r2SCAN+U predicts that Fe₃O₄ (Imma) has a density of 5.11 g/cm³. In experiments on Fe3O4 (Fd-3m), the density is 5.1 g/cm³ (298 K).
r2SCAN predicts that CdLi₂Ge₃ (I-42d) has a density of 4.99 g/cm³, an energy above competing phases of 18 meV/atom, a cohesive energy of 2.85 eV/atom and a states at Fermi level of 0.01 per eV per atom.
r2SCAN gives YTlNa₂O₄ (P2/m) a density of 6.15 g/cm³, an energy above competing phases of 24 meV/atom and a cohesive energy of 4.57 eV/atom.
r2SCAN+rVV10 gives BiMnRb (P4/nmm) a density of 5.88 g/cm³, an energy above competing phases of -56 meV/atom and a cohesive energy of 2.66 eV/atom.
r2SCAN predicts that CoPdSb4 (P2/m) has a density of 8.21 g/cm³, an energy above competing phases of 8 meV/atom, a cohesive energy of 3.40 eV/atom and a states at Fermi level of 0.25 per eV per atom.
r2SCAN+rVV10 predicts that SbBr₃ (R-3) has a density of 4.24 g/cm³, an energy above competing phases of 12 meV/atom and a cohesive energy of 2.44 eV/atom. When SbBr3 (phase not stated) is measured, the density is 4.35 g/cm³ (298 K) and the cohesive energy is 2.25 eV per atom (heats of formation).
r2SCAN predicts that K3Cu4F12 (P4/mmm) has a density of 4.04 g/cm³, a cohesive energy of 3.74 eV/atom and a states at Fermi level of 0.15 per eV per atom.
r2SCAN gives TcRhSi2 (Fm-3m) a density of 8.44 g/cm³, an energy above competing phases of 73 meV/atom, a cohesive energy of 5.87 eV/atom and a states at Fermi level of 0.13 per eV per atom.
r2SCAN gives Rh₂NaP₂ (I4/mmm) a density of 5.45 g/cm³, an energy above competing phases of 26 meV/atom, a cohesive energy of 4.50 eV/atom and a states at Fermi level of 0.28 per eV per atom.
r2SCAN+rVV10 predicts that CaCl2-type PtO₂ has a density of 11.84 g/cm³, an energy above competing phases of -196 meV/atom and a cohesive energy of 4.61 eV/atom. As measured, PtO2 (P-3m1) has a density of 10.2 g/cm³.
r2SCAN+rVV10 gives LiUSb2 (P4/nmm) a density of 8.20 g/cm³, a cohesive energy of 3.95 eV/atom and a states at Fermi level of 0.451 per eV per atom.
optB86b-vdW predicts that CdI (P-3m1) has a density of 5.32 g/cm³ and an energy above competing phases of 45 meV/atom.
r2SCAN gives Mg13Ni2Pb2 (I4/mmm) (no spin) a density of 3.91 g/cm³, a cohesive energy of 2.26 eV/atom and a states at Fermi level of 0.29 per eV per atom.
PBE predicts that Mn₃CuKS₄ (Cmme) has a density of 3.16 g/cm³, an energy above competing phases of -7 meV/atom and a cohesive energy of 3.88 eV/atom.
PBE gives VBiO₄ (Cc) a density of 5.22 g/cm³, an energy above competing phases of 56 meV/atom and a cohesive energy of 5.32 eV/atom. In the lab, VBiO4 (pucherite, Pbcn) shows a density of 6.63 g/cm³ (calculated from unit cell, X-ray).
r2SCAN+rVV10 gives NaRbGeF₆ (F-43m) a density of 3.58 g/cm³, an energy above competing phases of 28 meV/atom and a cohesive energy of 4.24 eV/atom.